Computed values

palladium silicide (Pd2Si) in P-62m, No. 189 | OFR2 | unit-cell volume 125.7 Å³ | number of atoms in the cell 9
W4Te5S3 in Cm, No. 8 | vdW-DF-C09 | cell volume 532.3 Å³ | number of formula units Z 2
BaLi2Se2 in I4/mmm, No. 139 | PBEsol | unit cell volume (Z = 2) 222.4 Å³ | volume per atom 22.24 Å³
CeMgZr3N6 in P21/m, No. 11 | r2SCAN | volume of the unit cell 552.6 Å³ | number of formula units Z 4 | volume per atom 12.56 Å³
delafossite CuInO2 in R-3m | PBE+D3(BJ) | cell volume (hexagonal axes) 169.8 Å³ | number of formula units Z 3
Ba2HgS5 in Pnma | r2SCAN+D3 | cell volume 877.8 Å³ | number of atoms in the cell 32
In2BAlN4 in I-4, No. 82 | r2SCAN | unit cell volume 178.4 Å³ | number of formula units Z 2
HfNI in R-3m | r2SCAN+D4 | cell volume (hexagonal axes) 375.7 Å³ | number of atoms in the cell 18